{"compound": "amorphous Zr0.8Dy0.2O1.9 on GaN", "method": "dielectric-dependent PBE0", "remark": "a learned potential made the glass; 4f levels left out", "computed band gap of the dielectric [eV]": 5.569}
{"compound": "4H-SiC/amorphous Mg0.6Ga0.4O1.2 interface", "method": "dielectric-dependent PBE0", "remark": "a learned potential made the glass", "computed band gap of the dielectric [eV]": 5.314}